Calculations on a neutral O interstitial in Mg4RhNi (I422) (24-atom cell, from the pure elements) with DFT-LDA (remark: doubtful: it includes the strain energy of another functional's geometry) yield a defect formation enthalpy ΔHf of -4.2 eV.